First-principles data

[DFT-r2SCAN] amorphous 52.7Ta₂O₅-47.3TiO₂ (mol%) (remark: a learned potential made the glass): DC dielectric constant = 24.1
[DFT-HSE06] N2 V1 Y1 (P6₃/mmc, #194): calculated min. direct gap = 0.87 eV
[DFT-r2SCAN] B2 Co1 Ir1 N2 Y2 (P4̄m2, #115) (remark: metallic, and in good metals electrons carry most of the heat): B/G = 1.88, speed of longitudinal sound waves = 6.66 km s⁻¹, transverse speed of sound = 3.71 km s⁻¹, average sound speed v_avg = 4.14 km s⁻¹, Debye characteristic temperature = 538 K, amorphous limit of the lattice thermal conductivity = 1.5 W/m·K
[r²SCAN+rVV10 shifted to the HSE06 gap] Cl6 Cs2 Eu1 Sn1 (Fm3̄m, #225): photon energy hν at the 10 per micron onset of direct absorption = 3.01 eV, direct absorption coefficient at 589 nm = 0.00 per μm, theoretical maximum power conversion efficiency of a 0.5 μm thick solar cell from direct absorption = 6.2 %
[DFT-r2SCAN] Sr12Pd6Bi (Im-3): cell volume per atom = 34.6 Å^3/atom
[time-dependent r²SCAN] thortveitite (Sc2Si2O7) (C2/m): position of the main maximum of −Im(1/ε) in TD-DFT = 24.5 eV
[DFT-r2SCAN] Hf1 Mg1 Pt1 (Pnma, #62): CIE 1976 lightness = 70, CIE a* = 5, yellowness (b*) = 0.00, chroma C* = 5
[r²SCAN+rVV10] Ni1 Pt1 (R3̄m, #166), (112̄0) biaxial strain, ε∥ = +1%, ε⊥ = 0: net magnetization = 0.57 μB per atom [observed: unstrained Ni1 Pt1 (disordered, Fm-3m): saturation moment per atom 0.25 μB (disordered, vibrating sample magnetometer)]
[HSE06 + spin-orbit coupling] Bi1 S1 Te1 (C2/m, #12), electrons as charge carriers: Seebeck coefficient (1e+18 cm⁻³ doping, 600 K) = -122 uV/K, Seebeck coefficient (1e+19 cm⁻³ doping, 600 K) = -133 uV/K, Seebeck coefficient (1e+20 cm⁻³ doping, 600 K) = -157 uV/K, Seebeck coefficient (1e+21 cm⁻³ doping, 600 K) = -28 uV/K
[DFT-HSE06] Ca6HfO8 (Fm-3m), Ca on Hf's site (remark: further charges may be stable): E(-1/-2) - E_VBM = 1.46 eV, E_CBM - E(-1/-2) = 4.39 eV
[r²SCAN+U] Co1 O2 (Pnnm, #58): shear modulus of elasticity = 152 GPa, E = 378 GPa, negative ratio of transverse to axial strain = 0.24, ρ = 6.03 g/cc, bulk modulus of elasticity = 244 GPa, AU = 0.46
[DFT-r2SCAN] Al1 As2 Ga2 P1 (P3m1, #156): cell length a = 3.960 Å, length of lattice vector c = 19.40 Å
[DFT-r2SCAN] Cs1 H4 N2 O2 P1 (P4₃2₁2, #96): frequency of the highest phonon mode = 3480 cm⁻¹, zone-center wavenumber νLO of the highest longitudinal mode = 3480 cm⁻¹, phonon band center = 962 cm⁻¹, Debye temp. (from avg. phonon frequency) = 1845 K, widest gap in the phonon density of states = 1718 cm⁻¹, zero-point energy (ZPE) = 178.8 meV per atom
[DFT-r2SCAN] Ga6 Ni5 (Immm, #71): bulk modulus B0 = 158 GPa
[DFT-r2SCAN] alpha-AgGaO₂ (R3̄m, #166): Fröhlich α (electrons) = 0.766, polaronic binding energy of a conduction electron = 49 meV, electron-polaron mass m_pol = 0.41 m0, mean LO phonon frequency ωLO = 64 meV
[DFT-r2SCAN] BaPtIn (P213): shear modulus of elasticity = 10.0 GPa, E = 27.9 GPa, negative ratio of transverse to axial strain = 0.40, ρ = 7.92 g/cc, bulk modulus of elasticity = 46.8 GPa, AU = 0.03